Computed values

formula & symmetry & theory & result \\
\hline
WMoTa10 & C2/m & HSE & cell volume V 423.4 Å³; number of formula units Z 2 \\
AlAg2BSe4 & I-4 & PET-OMAD-S (machine-learned potential) & cell volume V (16 atoms) 340.9 Å³ \\
zirconium disulfide (ZrS2) & Pca21 & GFN1-xTB (tight binding) & conventional cell volume (Z = 4) 244.5 Å³ \\
Tl2Ca3I8 & R-3m & r2SCAN+rVV10 & unit cell volume (hexagonal axes) 1714 Å³; number of formula units Z 3 \\
SbH4I & P4/nmm & PET-OMAD-S+D3(BJ) (machine-learned potential) & cell volume (12 atoms) 182.3 Å³ \\
AlGa4AsSb4 & Cm & r²SCAN & volume of the conventional unit cell 555.9 Å³; number of atoms in the cell 20; volume per atom 27.79 Å³ \\
cubic Laves phase LaAl2 & Fd-3m & r²SCAN & cell volume 538.1 Å³; number of formula units Z 8; volume per atom 22.42 Å³ \\
silicon disulfide (SiS2) & P63/mmc & LDA & conventional cell volume 102.4 Å³; number of formula units Z 2 \\
KNdTe4 & P4/nbm & r2SCAN+rVV10 & cell volume V 416.0 Å³; number of atoms in the cell 12 \\
SnTiSi2Se6 & R3 & r2SCAN+rVV10 & unit cell volume (hexagonal axes) 742.8 Å³; number of atoms in the cell 30; volume per atom 24.76 Å³ \\
alpha-tantalum hemicarbide & - & HSE & unit cell volume (3 atoms) 40.89 Å³ \\
Sr2PtZn & R3m & GGA-PBEsol & unit cell volume (hexagonal axes) 382.9 Å³; number of formula units Z 3; volume per atom 31.91 Å³ \\
bismuth tellurochloride (BiTeCl) & P63mc & revPBE+D3(BJ) & unit cell volume 189.3 Å³; number of formula units Z 2 \\
SnGe13 & Cm & GGA-PBE & unit-cell volume (28 atoms) 693.4 Å³ \\
NiZn2Ag3Na3O6 & P31m & PET-OMat-S (machine-learned potential) & unit cell volume (15 atoms) 208.4 Å³ \\
UNaN2 & I41/amd & GGA-PBE & unit cell volume 233.9 Å³; number of formula units Z 4 \\